{"compound": "ordered Zr0.5Ti0.5Si", "space_group": "Amm2, orthorhombic", "method": "PBEsol", "DOS near E_F (about ±0.2 eV) [states/eV per atom]": 0.326, "mean Fermi speed [10⁵ m/s]": 3.834, "isotropic shear modulus μ (Hill approximation) [GPa]": 93.81, "E_VRH [GPa]": 233.2, "Drude plasma energy ħω_p averaged over directions [eV]": 3.216, "⟨ρλ⟩ (orientational average) [10⁻¹⁶ Ω m²]": 23.42}
{"compound": "orthorhombic chromium monoboride", "system": "+3.6% [100]/[010] shear strain", "method": "PBEsol", "DOS near E_F (about ±0.2 eV) [states/eV per atom]": 0.665, "mean Fermi speed [10⁵ m/s]": 3.427, "strain-induced change in total energy [meV/atom]": 7.742, "shear stress [GPa]": 8.463}
{"compound": "In", "space_group": "I4/mmm", "system": "+3% uniaxial strain along [001]", "method": "HSE12", "DOS near E_F (about ±0.2 eV) [states/eV per atom]": 0.363, "mean Fermi speed [10⁵ m/s]": 18.47}
{"compound": "Mo1 Se2 Te2 V1", "space_group": "Pm, monoclinic", "system": "freestanding sheet, 2L", "method": "r2SCAN+rVV10", "DOS near E_F (about ±0.2 eV) [states/eV per atom]": 0.307, "spin polarisation near the Fermi level [%]": -58.08, "largest atomic spin magnetic moment [Bohr magnetons]": 1.101}
{"compound": "Fe1 Ir1 Pt6", "space_group": "I4/mmm, tetragonal", "system": "under biaxial strain of +2% in the (001) plane", "method": "PBEsol", "DOS near E_F (about ±0.2 eV) [states/eV per atom]": 0.927, "spin polarisation near the Fermi level [%]": 12.50, "largest atomic spin magnetic moment [Bohr magnetons]": 3.132, "magnetocrystalline anisotropy energy density (positive for an easy axis) [MJ/m³]": -4.652, "element-resolved orbital moment for the most magnetic element [Bohr magnetons]": 0.070, "strain-induced change in total energy [meV/atom]": 13.11}
{"compound": "K2Cd", "space_group": "P6/mmm", "system": "on the lattice of K2Ag", "method": "LDA", "remark": "doubtful", "DOS near E_F (about ±0.2 eV) [states/eV per atom]": 0.714, "mean Fermi speed [10⁵ m/s]": 5.052}
{"compound": "C1 Hf2 N2 Nb1", "space_group": "I4mm, tetragonal", "method": "r2SCAN", "DOS near E_F (about ±0.2 eV) [states/eV per atom]": 0.292, "Drude plasma energy ħω_p averaged over directions [eV]": 6.567, "ω_p (basal plane) [eV]": 7.687, "c-axis unscreened plasma energy [eV]": 3.347, "⟨ρλ⟩ (orientational average) [10⁻¹⁶ Ω m²]": 9.299, "(ρλ)_ab [10⁻¹⁶ Ω m²]": 7.028}
{"compound": "FeGe2", "space_group": "I4/mcm", "system": "at 6 GPa", "method": "r2SCAN", "DOS near E_F (about ±0.2 eV) [states/eV per atom]": 0.353, "spin polarisation near the Fermi level [%]": -2.19, "largest atomic spin magnetic moment [Bohr magnetons]": 1.721, "experiment": "FeGe2 (I4/mcm) at ambient pressure: ordered moment = 1 μB (for Fe, 4.2 K, approximate)"}
{"compound": "Mn1 O1 Zr3", "space_group": "Pm-3m, cubic", "system": "-3% axial strain along [110] at fixed cross-section", "method": "HSE06", "DOS near E_F (about ±0.2 eV) [states/eV per atom]": 0.514, "spin polarisation near the Fermi level [%]": -34.71, "largest atomic spin magnetic moment [Bohr magnetons]": 4.385, "strain-induced change in total energy [meV/atom]": 12.13, "applied uniaxial stress (σ > 0 for tension) [GPa]": -7.575}
{"compound": "ordered CoSi0.5Ge0.5", "space_group": "Cm, monoclinic", "system": "+1.6% strain applied along the [001] axis", "method": "r2SCAN", "DOS near E_F (about ±0.2 eV) [states/eV per atom]": 0.504, "strain-induced change in total energy [meV/atom]": 2.743, "applied uniaxial stress (σ > 0 for tension) [GPa]": 4.505}
{"compound": "Ir1 Ru6", "space_group": "R-3m, rhombohedral", "method": "r2SCAN", "DOS near E_F (about ±0.2 eV) [states/eV per atom]": 0.993}
{"compound": "Gd3 Si7", "space_group": "Cmmm, orthorhombic", "method": "PBEsol", "DOS near E_F (about ±0.2 eV) [states/eV per atom]": 0.321, "spin polarisation near the Fermi level [%]": -14.65, "largest atomic spin magnetic moment [Bohr magnetons]": 6.989}
{"compound": "As1 B3 In2 N4", "space_group": "Imm2, orthorhombic", "method": "LDA", "DOS near E_F (about ±0.2 eV) [states/eV per atom]": 0.209}
{"compound": "fcc elemental iron", "space_group": "Fm-3m, cubic", "method": "PBEsol", "DOS near E_F (about ±0.2 eV) [states/eV per atom]": 1.640, "mean Fermi speed [10⁵ m/s]": 3.729, "spin polarisation near the Fermi level [%]": -8.89, "largest atomic spin magnetic moment [Bohr magnetons]": 0.446, "experiment": "ordered moment = 0.7 μB (γ (fcc), for Fe, approximate, metastable γ-Fe at low temperature)"}
{"compound": "Ti2PtAl3", "space_group": "Cmmm", "method": "r2SCAN+rVV10", "DOS near E_F (about ±0.2 eV) [states/eV per atom]": 0.614}
{"compound": "As3 In4 N1", "space_group": "Pmm2, orthorhombic", "method": "r2SCAN", "DOS near E_F (about ±0.2 eV) [states/eV per atom]": 0.030}
{"compound": "AlSn3Cu2", "space_group": "Fmm2", "system": "-3.6% uniaxial strain along [010], other dimensions held", "method": "revTPSS", "DOS near E_F (about ±0.2 eV) [states/eV per atom]": 0.348}
{"compound": "VB3", "space_group": "R-3m", "system": "+1.6% uniaxial strain along [1-100], other dimensions held", "method": "r2SCAN", "DOS near E_F (about ±0.2 eV) [states/eV per atom]": 0.159, "strain-induced change in total energy [meV/atom]": 3.399, "applied uniaxial stress (σ > 0 for tension) [GPa]": 8.894}
{"compound": "Pt1 Si2 Zr1", "space_group": "R-3m, rhombohedral", "method": "LDA", "DOS near E_F (about ±0.2 eV) [states/eV per atom]": 0.227, "mean Fermi speed [10⁵ m/s]": 5.432}
{"compound": "germanium ditelluride", "space_group": "P-3m1, trigonal", "method": "r2SCAN+rVV10", "DOS near E_F (about ±0.2 eV) [states/eV per atom]": 0.532}
{"compound": "TaAu", "space_group": "Cmcm", "method": "LDA", "DOS near E_F (about ±0.2 eV) [states/eV per atom]": 0.706, "mean Fermi speed [10⁵ m/s]": 4.638}
{"compound": "Au5 Ge1 Pb1", "space_group": "P4/mmm, tetragonal", "method": "HSEsol", "DOS near E_F (about ±0.2 eV) [states/eV per atom]": 0.270, "isotropic shear modulus μ (Hill approximation) [GPa]": 10.01, "E_VRH [GPa]": 29.17, "elastic tensor component C11 [GPa]": 128.1, "elastic tensor component C12 [GPa]": 98.41, "elastic tensor component C13 [GPa]": 102.8}
{"compound": "Au1 Mg2 Zn3", "space_group": "R-3m, rhombohedral", "method": "r2SCAN+SOC", "DOS near E_F (about ±0.2 eV) [states/eV per atom]": 0.245}
{"compound": "As2 C2 Nb3 Ta1", "space_group": "P3m1, trigonal", "system": "fixed TaNb3C2P2 cell", "method": "LDA", "DOS near E_F (about ±0.2 eV) [states/eV per atom]": 0.308}